First-principles data

We ran PET-MAD corrected by r2SCAN, by thermodynamic integration on PdIn (Pm-3m) and found that its T_melt (ML potential + DFT correction) is 1157 K, its enthalpy of fusion from a DFT-corrected potential is 27.2 kJ/mol and its volume change on fusion from a machine-learning potential with DFT corrections is 9.0 %. When it is measured, the melting point is 1285 °C (CsCl type).